DFT results

RuCuGaAl (space group F-43m) / MACE-MPA-0 (machine-learned potential) / unit-cell volume 211.9 Å³ / number of atoms in the cell 16 / volume per atom 13.24 Å³
zinc-blende SiGe / SevenNet-0 (machine-learned potential) / unit-cell volume 175.3 Å³ / number of formula units Z 4 / volume per atom 21.91 Å³
Au2ZnSiTe4 (space group I-42m) / HSE / unit-cell volume (Z = 2) 469.4 Å³
LiPbBrF2 (space group Cmcm) / r²SCAN / unit-cell volume 380.0 Å³ / number of formula units Z 4
Sc4Ir2Cu (space group R-3m) / GGA-PBEsol / unit-cell volume (hexagonal axes, Z = 3) 382.4 Å³ / volume per atom 18.21 Å³
SrCuSF (space group P4/nmm) / r²SCAN / unit-cell volume 134.1 Å³ / number of formula units Z 2
hexagonal Li3Sb / BLYP+D3(BJ) / unit-cell volume (Z = 2) 137.5 Å³
AlGaN2 (space group P3m1) / LDA / unit-cell volume 42.81 Å³ / number of atoms in the cell 4